Calculated properties

According to an optimally tuned hybrid with spin-orbit coupling, CsAs5S8 (Cm) has a calculated bandgap of 1.18 eV.